Calculated properties

crystal; symmetry; theory; surface energy [J/m²]
(013) Ga1 Ni2 O4 surface; Imma, #74; r2SCAN meta-GGA; 1.35